compound & space group & system & theory & remark & Seebeck coefficient at 600 K and a carrier concentration of 1e+18 cm⁻³ [uV/K] & Seebeck coefficient at 600 K and a carrier concentration of 1e+19 cm⁻³ [uV/K] & Seebeck coefficient at 600 K and a carrier concentration of 1e+20 cm⁻³ [uV/K] & Seebeck coefficient at 600 K and a carrier concentration of 1e+21 cm⁻³ [uV/K] \\
\hline
SnLaF$_{7}$ & P2$_{1}$/c & p-type transport & HSE06 + spin-orbit coupling & The holes are so heavy that they may hop rather than move in bands, which the calculation assumes & 796 & 597 & 399 & 200 \\
Ag$_{2}$Ba$_{3}$S$_{4}$ & C2/m & p-type transport & HSE06 + spin-orbit coupling & - & 694 & 496 & 302 & 135 \\